Computed values

compound  symmetry  system  theory  result  experimental value
β-Li2TiO3  C2/c  -  PBEsol, harmonic  edge ratio ν_high/ν_low of the lowest-frequency vibrational band gap calculated with PBEsol (1 if no gap opens) 1; zero-point vibrational energy calculated with PBEsol 70.7 meV atom⁻¹; phonon entropy at 298 K calculated with the PBEsol functional 94.8 J/(mol K)  standard entropy 91.8 J/(mol K) (298.15 K)
hexagonal Ba3N  P63/mcm  element: Ba  PBEsol, harmonic  edge ratio ν_high/ν_low of the lowest-frequency vibrational band gap calculated with PBEsol (1 if no gap opens) 1.06; zero-point vibrational energy calculated with PBEsol 21.7 meV atom⁻¹; phonon entropy at 298 K calculated with the PBEsol functional 186.8 J/(mol K); isochoric heat capacity at T = 298 K from harmonic lattice dynamics (DFT-PBEsol) 96.0 J/(mol K); PBEsol barium phonon band center 71 cm⁻¹; single-axis r.m.s. vibration amplitude of barium at 298 K calculated with the PBEsol functional 0.166 angstrom  -